Computed values

compound, system, functional, remark, result
amorphous Si4O5N2, "N on O's site, mean over sites", HSE, this method missed its lab check in oxides; a learned potential made the glass; HSE06 spreads holes too much in silica; only 1 of 6 sites gave a value, vertical level above valence band (charge 0 to +1) -0.55 eV; vertical level below conduction band (charge 0 to +1) 6.25 eV
amorphous InGaZnO4, "Pt on In's site, mean over sites", HSE, this method missed its lab check; a learned potential made the glass, vertical level above valence band (charge 0 to +1) 0.44 eV; vertical level below conduction band (charge 0 to +1) 2.25 eV; vertical level above valence band (charge -1 to 0) 1.08 eV; vertical level below conduction band (charge -1 to 0) 1.61 eV; vertical level above valence band (charge -2 to -1) 1.51 eV; vertical level below conduction band (charge -2 to -1) 1.23 eV
amorphous ZrO2, "O vacancy, mean over sites", HSE, this method missed its lab check; a learned potential made the glass, vertical level above valence band (charge +1 to +2) 2.99 eV; vertical level below conduction band (charge +1 to +2) 2.22 eV; vertical level above valence band (charge 0 to +1) 3.15 eV; vertical level below conduction band (charge 0 to +1) 2.06 eV; vertical level above valence band (charge -1 to 0) 3.78 eV; vertical level below conduction band (charge -1 to 0) 1.47 eV
amorphous TiO2, "Rh on Ti's site, mean over sites", HSE, this method missed its lab check; a learned potential made the glass, vertical level above valence band (charge -1 to 0) 1.14 eV; vertical level below conduction band (charge -1 to 0) 3.10 eV; vertical level above valence band (charge -2 to -1) 1.67 eV; vertical level below conduction band (charge -2 to -1) 2.57 eV; vertical level above valence band (charge -3 to -2) 2.47 eV; vertical level below conduction band (charge -3 to -2) 1.76 eV
amorphous Al2O3, "Pt at the Al position (Pt_Al), average over sites", HSE, this method missed its lab check; a learned potential made the glass; often inside a band, vertical level above valence band (charge -2 to -3) 6.19 eV; vertical level below conduction band (charge -2 to -3) -0.73 eV
amorphous Ga2O3, "Pt at the Ga position (Pt_Ga), average over sites", HSE, this method missed its lab check; a learned potential made the glass, vertical level above valence band (charge -3 to -2) 2.37 eV; vertical level below conduction band (charge -3 to -2) 1.38 eV
amorphous HfSiO4, "Si-on-Hf antisite (Si_Hf), average over sites", HSE, this method missed its lab check; a learned potential made the glass; only 1 of 6 sites gave a value, vertical level above valence band (charge -1 to -2) 5.98 eV; vertical level below conduction band (charge -1 to -2) 0.06 eV
amorphous SiO2, "O vacancy (V_O), average over sites", HSE, this method missed its lab check; a learned potential made the glass; HSE06 spreads holes too much in silica, vertical level above valence band (charge -2 to -1) 5.07 eV; vertical level below conduction band (charge -2 to -1) 2.43 eV
amorphous La2O3, "interstitial C, mean over sites", HSE, this method missed its lab check; a learned potential made the glass; only 1 of 3 sites gave a value, vertical level above valence band (charge +3 to +2) 4.42 eV; vertical level below conduction band (charge +3 to +2) 0.50 eV
amorphous AlN, "Mg at the Al position (Mg_Al), average over sites", HSE, this method missed its lab check in oxides; a learned potential made the glass; only 1 of 6 sites gave a value, vertical level above valence band (charge -1 to 0) -0.05 eV; vertical level below conduction band (charge -1 to 0) 3.52 eV
amorphous Si3N4, "interstitial B, mean over sites", HSE, this method missed its lab check in oxides; a learned potential made the glass, vertical level above valence band (charge +2 to +1) 2.60 eV; vertical level below conduction band (charge +2 to +1) 1.56 eV